{"formula": "tetragonal PtSmSi", "sg": "I4₁md", "xc": "r2SCAN", "remark": "4f levels left out", "energy above hull [meV/atom]": 0.0, "states at Fermi level [per eV per atom]": 0.62, "unenhanced Sommerfeld coefficient [mJ/(mol K²)]": 4.35, "density [g/cm³]": 9.96, "formation energy with spin-orbit coupling [eV/atom]": -1.252}
{"formula": "triclinic Ti₄Am₃YO₁₂", "sg": "P1", "xc": "r2SCAN+U", "energy above hull [meV/atom]": 16, "states at Fermi level [per eV per atom]": 0.07, "unenhanced Sommerfeld coefficient [mJ/(mol K²)]": 3.0, "density [g/cm³]": 8.39, "formation energy with spin-orbit coupling [eV/atom]": -3.392}
{"formula": "orthorhombic Ga₂Pd₅", "sg": "Pnma", "xc": "r2SCAN", "energy above hull [meV/atom]": 1, "cohesive energy [eV/atom]": 4.31, "states at Fermi level [per eV per atom]": 0.25, "unenhanced Sommerfeld coefficient [mJ/(mol K²)]": 4.13, "density [g/cm³]": 10.86}
{"formula": "hexagonal TiSm₃Sb₅", "sg": "P6₃/mcm", "xc": "r2SCAN+rVV10", "remark": "4f levels left out", "energy above hull [meV/atom]": 44, "states at Fermi level [per eV per atom]": 0.35, "unenhanced Sommerfeld coefficient [mJ/(mol K²)]": 7.38, "density [g/cm³]": 7.92, "formation energy with spin-orbit coupling [eV/atom]": -1.070}
{"formula": "tetragonal Au₂Pd₈As", "sg": "P4/mmm", "xc": "r2SCAN", "energy above hull [meV/atom]": 0.0, "cohesive energy [eV/atom]": 4.05, "states at Fermi level [per eV per atom]": 0.65, "unenhanced Sommerfeld coefficient [mJ/(mol K²)]": 16.9, "density [g/cm³]": 12.62, "formation energy with spin-orbit coupling [eV/atom]": -0.193}
{"formula": "tetragonal Mn₂VNb₃", "sg": "P4/mmm", "xc": "r2SCAN", "energy above hull [meV/atom]": 111, "cohesive energy [eV/atom]": 5.04, "states at Fermi level [per eV per atom]": 0.56, "unenhanced Sommerfeld coefficient [mJ/(mol K²)]": 7.86, "density [g/cm³]": 8.28}
{"formula": "cubic GaPtIrMg", "sg": "F-43m", "xc": "r2SCAN", "energy above hull [meV/atom]": 82, "cohesive energy [eV/atom]": 4.96, "states at Fermi level [per eV per atom]": 0.38, "unenhanced Sommerfeld coefficient [mJ/(mol K²)]": 3.64, "density [g/cm³]": 13.86, "formation energy with spin-orbit coupling [eV/atom]": -0.594}
{"formula": "Tb3ReB7", "sg": "Cmcm", "xc": "r2SCAN", "remark": "4f levels left out", "energy above hull [meV/atom]": 0.0, "states at Fermi level [per eV per atom]": 0.32, "unenhanced Sommerfeld coefficient [mJ/(mol K²)]": 8.2, "density [g/cm³]": 9.30, "formation energy with spin-orbit coupling [eV/atom]": -0.657}
{"formula": "tetragonal ZnScY₄", "sg": "P4/mmm", "xc": "r2SCAN", "energy above hull [meV/atom]": 63, "cohesive energy [eV/atom]": 3.74, "states at Fermi level [per eV per atom]": 0.98, "unenhanced Sommerfeld coefficient [mJ/(mol K²)]": 13.92, "density [g/cm³]": 4.53}
{"formula": "Sc3Ni4Sn2", "sg": "P-3m1", "xc": "r2SCAN", "energy above hull [meV/atom]": 84, "cohesive energy [eV/atom]": 4.65, "states at Fermi level [per eV per atom]": 0.65, "unenhanced Sommerfeld coefficient [mJ/(mol K²)]": 13.77, "density [g/cm³]": 7.12, "formation energy with spin-orbit coupling [eV/atom]": -0.517}
{"formula": "orthorhombic Al₄Ni₂Ca", "sg": "Pnma", "xc": "r2SCAN", "energy above hull [meV/atom]": 122, "cohesive energy [eV/atom]": 4.10, "states at Fermi level [per eV per atom]": 0.37, "unenhanced Sommerfeld coefficient [mJ/(mol K²)]": 6.09, "density [g/cm³]": 3.98}
{"formula": "cubic GaCuRhMg", "sg": "F-43m", "xc": "r2SCAN", "energy above hull [meV/atom]": 109, "cohesive energy [eV/atom]": 3.87, "states at Fermi level [per eV per atom]": 0.42, "unenhanced Sommerfeld coefficient [mJ/(mol K²)]": 3.96, "density [g/cm³]": 7.79}
{"formula": "tetragonal IrRhYGe₂", "sg": "P4/nmm", "xc": "r2SCAN", "energy above hull [meV/atom]": 37, "cohesive energy [eV/atom]": 5.75, "states at Fermi level [per eV per atom]": 0.52, "unenhanced Sommerfeld coefficient [mJ/(mol K²)]": 6.10, "density [g/cm³]": 10.01, "formation energy with spin-orbit coupling [eV/atom]": -0.855}
{"formula": "rhombohedral PtRu₃Y₂", "sg": "R-3m", "xc": "r2SCAN", "energy above hull [meV/atom]": 43, "cohesive energy [eV/atom]": 6.03, "states at Fermi level [per eV per atom]": 0.52, "unenhanced Sommerfeld coefficient [mJ/(mol K²)]": 7.32, "density [g/cm³]": 10.48, "formation energy with spin-orbit coupling [eV/atom]": -0.562}
{"formula": "CaPdAu5", "sg": "I-4m2", "xc": "r2SCAN", "energy above hull [meV/atom]": 0.0, "cohesive energy [eV/atom]": 3.76, "states at Fermi level [per eV per atom]": 0.30, "unenhanced Sommerfeld coefficient [mJ/(mol K²)]": 4.90, "density [g/cm³]": 14.11, "formation energy with spin-orbit coupling [eV/atom]": -0.430}
{"formula": "HgMnTe2", "sg": "R3m", "xc": "r2SCAN+rVV10", "energy above hull [meV/atom]": 103, "cohesive energy [eV/atom]": 2.56, "states at Fermi level [per eV per atom]": 0.40, "unenhanced Sommerfeld coefficient [mJ/(mol K²)]": 3.76, "density [g/cm³]": 7.87, "formation energy with spin-orbit coupling [eV/atom]": -0.249}